First-principles data

LaPt2ZnSi in P4/nmm, (100) surface, ending in LaPt2ZnSi over LaPt2ZnSi by r²SCAN => E_surf 1.13 J m-2
Nb2MoO6(SO4)2 in P-1, no. 2 by r2SCAN+rVV10 => density 3.83 g/cm³, energy above the convex hull of competing phases 14 meV atom⁻¹, cohesive energy of the solid 5.53 eV/atom
Ba3BiAs4 in Immm, +2.25% uniaxial strain along [001], other dimensions held by r²SCAN => average nearest-neighbor distance 2.882 Å, smallest first-neighbour distance of arsenic 2.456 Å, longest As–X distance (X = first-shell neighbor) 2.456 Å
LaPdAlN in P4/nmm by r²SCAN => ε″ (interband, 0.5 eV) 16, ε″ (interband, 0.75 eV) 7.8, ε″ (interband, 1 eV) 8.7, ε″ (interband, 1.25 eV) 7.2, ε″ (interband, 1.5 eV) 7.6, ε″ (interband, 2 eV) 5.5
PbTi2O5 in C2, on the lattice of BaTi2O5 by HSE06 => average nearest-neighbor distance 1.899 Å, Pb-site bond distance averaged over the first neighbor shell 2.727 Å
NiHfAsO6 in P4_2nm, no. 102 by r2SCAN+U => minimum As–O interatomic distance 1.80 Å, minimum Ni–O interatomic distance 1.93 Å, minimum Hf–O interatomic distance 2.02 Å
Cd3HgSe3S in Amm2, no. 38 by PET-OMat-S (machine-learned potential) => bulk modulus 45 GPa
1L-SnS2/1L-WTeS by r2SCAN+rVV10 with HSE06 band edges (remark: this method failed a lab check: barrier for holes) => VBO (WTeS − SnS2) 1.310 eV
BaGa2(P2O7)2 in P-1, no. 2 by HSE06 => calculated smallest valence-to-conduction band separation at the same k-point 7.07 eV, bandgap calculated with spin–orbit coupling (SOC) 6.95 eV
SrCa3Ge2 in Pmc2_1, no. 26 by r²SCAN => root mean square displacement (RMSD) of Ge along the crystallographic a axis at 298 K 0.105 Å, b-axis RMS displacement of Ge at 298 K 0.104 Å, rms displacement of Ge along c at 298 K 0.111 Å
Zr3CP in Cmcm, no. 63 by r²SCAN => average atomic basin volume of zirconium from Bader analysis 15.1 Å³, average atomic basin volume of carbon from Bader analysis 14.8 Å³, average atomic basin volume of phosphorus from Bader analysis 23.2 Å³
C16H12N4O2S in P-1, no. 2 by r2SCAN+rVV10 shifted to the HSE06 gap => index of refraction at 589 nm along a principal axis tilted 25° from b 0.00, index of refraction at 589 nm along a principal axis tilted 20° from a 1.51, principal refractive index at 589 nm (axis nearly normal to the ab plane) 2.18
PbNi2Br6 in P-31m, no. 162 by LDA (remark: doubtful: the gap is so narrow that the bands may be inverted) => mh* (harmonic average over directions) 1.416 m_0
Y2O2Te in C2/c by HSE06 => calculated smallest valence-to-conduction band separation at the same k-point 2.75 eV, bandgap calculated with spin–orbit coupling (SOC) 2.20 eV, density 5.80 g/cm³, energy above the convex hull of competing phases -105 meV atom⁻¹
InGa3AsSb3 in Cm, no. 8 by r2SCAN+SOC => average DOS within approximately ±0.2 eV of the Fermi level 0.379 states/eV per atom
Rh3Sn in P6_3/mmc, no. 194, at the lattice parameters of Ni3Sn by HSE06 => calculated band-gap energy 0.00 eV
NiScGaO4 in Imma by r2SCAN+U => hole effective mass along the a axis 0.75 m_0, hole effective mass along the b axis 6.1 m_0
Y6TeO12 in R-3, no. 148, O vacancy, Wyckoff position 18f (0.03, 0.22, 0.4), at the chemical potential limit most favorable to the defect by r2SCAN with HSE06 band edges => defect formation energy at mid-gap 1.72 eV
Cu2Ga2Te3S in C2, no. 5, conduction electrons by HSE06+SOC => Seebeck coefficient (1e+18 cm⁻³ doping, 900 K) -539 μV/K, Seebeck coefficient (1e+19 cm⁻³ doping, 900 K) -349 μV/K, Seebeck coefficient (1e+20 cm⁻³ doping, 900 K) -190 μV/K, Seebeck coefficient (1e+21 cm⁻³ doping, 900 K) -93 μV/K
BaIn2C2 in P-3m1 by r²SCAN => magnetic moment 0.00 μB per atom
strontium pyroniobate (Sr2Nb2O7) in C2/m, no. 12 by r²SCAN => lowest optical phonon frequency at Γ (imaginary shown as negative) 85.75 1/cm
AgCu2RuF8 in P-1, no. 2 by HSE06 => largest unsigned sphere-projected magnetic moment among copper sites 0.81 μB, largest unsigned sphere-projected magnetic moment among ruthenium sites 0.68 μB
Cs2Tl3NpO6 in C2/m, no. 12 by r²SCAN => minimum Np–O interatomic distance 1.96 Å, minimum Tl–O interatomic distance 2.44 Å, minimum Cs–O interatomic distance 2.96 Å
YBO2Te in Cmc2_1, no. 36 by r2SCAN+SOC => SOC-induced valence-band spin splitting 0.00 meV, linear-in-k valence-band spin-splitting parameter 0.09 eV Å, spin-splitting energy ΔE (CB) 0.00 meV
amorphous Ge36As33Se31 by r2SCAN with HSE06's shift (remark: a learned potential made the glass) => n at 1550 nm 3.917
half-Heusler HfPdSn in F-43m, no. 216, (110) surface plane, outermost layer HfPdSn, subsurface HfPdSn, from the bulk band edges by HSE06 => conduction band minimum below the vacuum level 3.94 eV
BaFe2PAs in I4mm, no. 107, +1.5% [100] uniaxial strain by MS-PBEl => average DOS within approximately ±0.2 eV of the Fermi level 0.575 states/eV per atom, total energy per atom referenced to zero strain 1.758 meV atom⁻¹, uniaxial stress (tension positive) 2.054 GPa
Co2Zn11 in I-43m by r²SCAN => C_abs/V of a small sphere in water (400–700 nm) 8.4 μm²/μm³, C_abs/V of a small sphere in water (700–1350 nm) 2.9 μm²/μm³
OsTa on amorphous Al2O3 by r2SCAN with HSE06 band edges (remark: a learned potential made the glass; doubtful) => Schottky barrier Φp 4.368 eV
Na4UO5 in I4/m, no. 87 by r²SCAN => K/μ 1.44, longitudinal elastic wave velocity (vl) 4.60 km s⁻¹, sound velocity vT (shear mode) 2.76 km s⁻¹, mean sound speed 3.05 km s⁻¹, θD 387 K, κ_min 1.0 W m-1 K-1
CuGaAl in P4/nmm, no. 129, neutral Cu-on-Al antisite defect, 24-atom supercell, referenced to the pure elements by LDA (remark: doubtful: it includes the strain energy of another functional's geometry) => E_form 0.89 eV
ScIrCo4 in F-43m, no. 216 by r²SCAN => lowest optical phonon frequency at Γ (imaginary shown as negative) 106.9 1/cm